At the RPBE level, a Sc₂CoNi₂Si(101) slab (No. 38) (remark: on the first side of (101), next to Co, Ni, Sc and Si) shows a dissociation barrier of adsorbed N₂ (RPBE) of 0.93 eV, an Ea(N₂(g) dissociative adsorption, RPBE) of 0.27 eV, an E_ads(dissociated N₂, adjacent fragments, RPBE) of -2.04 eV and a DFT-RPBE transition state energy for dissociative chemisorption of N₂ of 0.27 eV.